Calculated properties

Pt$_3$TeSe$_5$ (P3m1, #156) by rVV10 -> ΔH$_f$ -0.34 eV/atom
PuClF2 (Cmcm) by r2SCAN meta-GGA -> ΔH$_f$ -3.61 eV/atom
Cs2PdBr3Cl (Amm2) by HSE06 hybrid DFT -> ΔH$_f$ -1.48 eV/atom
Rb4ScPa3Te8 (R-3m) by r2SCAN+rVV10 -> ΔH$_f$ -1.22 eV/atom
K$_2$Sn$_2$O$_3$ (potassium tin oxide) (Pnma, #62) by r2SCAN meta-GGA -> ΔH$_f$ -1.57 eV/atom
FeSrO$_6$I (P312, #149) by r2SCAN meta-GGA (remark: not the ground state) -> ΔH$_f$ -1.51 eV/atom
Cr-Co-Ni compound CrCo$_3$Ni (Cm, #8) by DFT (PBEsol) (remark: doubtful) -> ΔH$_f$ 0.03 eV/atom
Cu2GeTe2Se (Cc) by r2SCAN meta-GGA -> ΔH$_f$ -0.14 eV/atom
CaAl4O7 (C2/c) by revPBE -> ΔH$_f$ -2.89 eV/atom [expt.: formation enthalpy = -950.7 kcal/mol (298 K)]
MoTe$_3$SeBr (P$\bar{1}$, #2) by r2SCAN+rVV10 -> ΔH$_f$ -0.36 eV/atom
La5Sn2O12 (C2/m) by r2SCAN meta-GGA -> ΔH$_f$ -3.04 eV/atom
AsSeCl (C2/m, #12) by optB88-vdW -> ΔH$_f$ -0.47 eV/atom